Q: What does Boltzmann equation in r²SCAN+U give for cubic BeCoCr$_4$O$_8$ in F$\bar{4}$3m (temperature: 300)?
A: The r2SCAN+U BTE mode-averaged phonon linewidth normalized by frequency at 300 K is 0.70 % and the wave-like tunneling fraction of the lattice thermal conductivity at 300 K from the Boltzmann transport equation with r2SCAN+U is 2.00 %.

Q: What does PBEsol+SOC give for tetragonal CoO in P4$_2$/mmc (same cell size and shape as CrO)?
A: The net magnetic moment μ is 0.53 μ_B/atom.

Task: estimate the r²SCAN+rVV10 result for rhombohedral Ba$_2$RhAg in R3m.
Answer: CIELAB lightness 73, a* (CIELAB colour) 0.00, b* (CIELAB color) -3 and metric chroma C*$_{ab}$ 3

Q: What does HSE06 give for rhombohedral Li$_3$Tl$_3$MnCl$_8$ in R$\bar{3}$m?
A: The computed energy band gap is 2.87 eV.